compound  symmetry  method  result
CaH2O2  P-3m1  PET-OMat-S+D3(BJ) (machine-learned potential)  unit cell volume (5 atoms) 52.87 Å³
IrMgF₆  R-3  SevenNet-0 (machine-learned potential)  cell volume V (hexagonal axes) 335.9 Å³; number of atoms in the cell 24
Rh3NiAl4  P4/mmm  MS1  conventional cell volume (Z = 1) 102.8 Å³
NiCo₃B₄  Pm  optPBE-vdW  unit cell volume (8 atoms) 63.46 Å³
LaSiF  Cmcm  DFT-r2SCAN  unit cell volume (Z = 4) 232.2 Å³; volume per atom 19.35 Å³
Cu₄NaO₅  I4/m  DFT-PBEsol  unit cell volume 190.2 Å³; number of formula units Z 2
AgSbTe  Pnma  DFT-PBEsol  unit cell volume 384.3 Å³; number of formula units Z 4; volume per atom 32.02 Å³
Ir₇Zr₄Ge₆  Im-3m  PET-OMat-S (machine-learned potential)  unit cell volume (Z = 2) 558.6 Å³
caesium silver bismuth bromide double perovskite  -  optB86b-vdW  unit cell volume 1431 Å³; number of atoms in the cell 40
Zn₂Ti  P6/mmm  DFT-r2SCAN  cell volume (3 atoms) 44.82 Å³
CoZr₂Si₂  C2/m  SevenNet-0 (machine-learned potential)  volume of the conventional unit cell (Z = 4) 322.2 Å³; volume per atom 16.11 Å³
CoNaRb₂H₆  P-3m1  BEEF-vdW  cell volume (10 atoms) 172.1 Å³; volume per atom 17.21 Å³
Al₂Nb₃W₃C₄  P3m1  DFT-PBE  unit cell volume (Z = 1) 155.6 Å³
InSc₂N₃  I4/mmm  DFT-PBE  cell volume V 144.9 Å³; number of atoms in the cell 12; volume per atom 12.07 Å³
cotunnite hafnium dioxide  Pnma  TM  cell volume 117.4 Å³; number of formula units Z 4
Y5IrTe4  C2/m  DFT-r2SCAN  volume of the unit cell (20 atoms) 580.6 Å³